{"formula": "Ca2HfZrSbP3", "sg": "Pm", "xc": "HSE", "volume of the unit cell [Å³]": 181.6, "number of atoms in the cell": 8, "volume per atom [Å³]": 22.70}